Calculated properties

PrNi2As2 in P4/nmm by a learned potential, at 300 K with vibrations, on a structure that the potential relaxed and DFT didn't → volume at 300 K with vibrations by a learned potential 16.55 Å³ per atom
Pd7Ga3 in C2/m by a learned potential, at 300 K with vibrations, on a structure that the potential relaxed and DFT didn't → volume at 300 K with vibrations by a learned potential 14.48 Å³ per atom
CaAgSn in Pnma by a learned potential, at 300 K with vibrations, on a structure that the potential relaxed and DFT didn't → volume at 300 K with vibrations by a learned potential 24.38 Å³ per atom